LiNbO3-type MgTiO3, N on the O site, defect formation energy minimized over growth conditions by r2SCAN with HSE06 band edges → defect formation energy with E_F halfway between the VBM and CBM 2.38 eV
MgUB2O7 (space group Pbcm), absolute temperature 600 K by DFT (r2SCAN) → isochoric heat capacity Cv 2.73 MJ/(m³ K)
NbP (space group Cmcm) by DFT (r2SCAN) → lowest zone-center optical phonon frequency (negative if imaginary) 74.65 cm^-1
Mg4Ag3Sn (space group R-3m) by DFT (r2SCAN) → bulk modulus B_0 62 GPa
Fe3Ge2 (space group R-3m), spins 120° order by hybrid DFT (HSE06) (remark: doubtful) → energy relative to the FM-initialized state 436.0 meV per Fe atom
Sc2TiO5 (space group Pnma) by DFT (r2SCAN) → principal EFG component V_zz at the Ti site -6.26 ×10²¹ V/m², η_Q(Ti) 0.57, Ti quadrupolar coupling constant C_Q (absolute value) 37.4 MHz, highest Ti NQR frequency 7.75 MHz
W/AlP (001) Schottky junction by r2SCAN with HSE06 band edges (remark: this method failed a lab check: a barrier's change between two contacts on one III–V crystal; this method failed a lab check: a barrier's change between two nitrides or other such compounds on Si or Ge) → n-type Schottky barrier height 0.575 eV, p-type Schottky barrier height 1.68 eV
CuZn(SeO3)2 (space group P2_1/c) by DFT (r2SCAN) → B/G 1.58, P-wave velocity V_P 4.67 km s⁻¹, v_t 2.74 km s⁻¹, mean acoustic wave velocity 3.03 km s⁻¹, Debye characteristic temperature 398 K, κ_ph,min 1.1 W/(m·K)
Rh16Pt7Cu (space group Cm) by DFT (r2SCAN) → shear modulus 130 GPa, Young's modulus (Y) 338 GPa
K2WO4 (space group Fd-3m) by PET-MAD-S 1.6 (machine-learned potential) → lowest zone-center optical phonon frequency (negative if imaginary) 63.08 cm^-1, κ_l,avg (300 K) 1.579 W/(m·K), average lattice thermal conductivity of the isotopically pure crystal at 300 K 1.584 W/(m·K)
Zr2TaC3 (space group I4/mmm) by phonons alone in r2SCAN, at 300 K → mean free path of conduction electrons at 300 K with the r2SCAN meta-GGA 7.7 nm
Zr0.67Al0.33O0.752N0.722 glass by r2SCAN+rVV10 (remark: a learned potential made the glass) → amorphous limit of thermal conductivity (Cahill–Pohl) at 300 K 1.2 W/(m·K), Cahill minimum lattice thermal conductivity κ_min at high temperature 1.4 W/(m·K), longitudinal sound velocity 6.57 km s⁻¹, shear wave speed 3.51 km s⁻¹
Ti3TaC (space group C2/m) by DFT (r2SCAN) → mean imaginary dielectric constant ε₂ due to interband transitions at wavelengths of 800 to 2500 nm 39
Co3GeSi2 (space group P6/mmm) by DFT (r2SCAN) → plasma frequency ω_p 5.27 eV, rms Fermi velocity ⟨v_F²⟩^(1/2) 6.78 ×10⁵ m/s, interconnect figure of merit ρλ 12.3 ×10⁻¹⁶ Ω m², lowest plasma frequency ω_p 2.38 eV, maximum plasma energy ħω_p 8.48 eV, electrical resistivity times electron mean free path (ρ·λ) for transport along the best axis 4.89 ×10⁻¹⁶ Ω m²
ZrGe0.65Si0.35O4 (space group I41/a), random alloy by hybrid DFT (HSE06) → energy gap E_g from the VBM to the CB valley at k ≈ (0.39, 0.39, 0.89) 6.02 eV, energy gap E_g from the VBM to the CB valley at k ≈ (0, 0, 0.64) 6.14 eV
ZrCu2Ga (space group Fm-3m) by DFT (r2SCAN) → electronic DOS in a window of about ±0.2 eV centered on the Fermi energy 0.280 states/eV per atom, average v_F 7.941 10⁵ m/s, direction-averaged ω_p 5.546 eV, (ρλ)_avg over directions 12.40 10⁻¹⁶ Ω m²